DFT results

Task: estimate the r2SCAN + spin-orbit coupling result for V$_2$NiRu (#123).
Answer: magnetic anisotropy ΔE -0.012 meV per magnetic atom

Task: estimate the r2SCAN + spin-orbit coupling result for CaCr2F12 (P-1).
Answer: magnetic anisotropy ΔE 0.035 meV per magnetic atom and net spin magnetization 0.12 T

Q: What does r2SCAN + spin-orbit coupling give for Hf$_2$ZrFe (#63)?
A: The magnetic anisotropy ΔE is 0.21 meV per magnetic atom.

Task: estimate the r2SCAN + spin-orbit coupling result for Fe$_5$Si (#123).
Answer: magnetic anisotropy ΔE -0.046 meV per magnetic atom and net spin magnetization 2.07 T

Q: What does r2SCAN + spin-orbit coupling give for TiVS$_2$ (#51)?
A: The magnetic anisotropy ΔE is 0.028 meV per magnetic atom.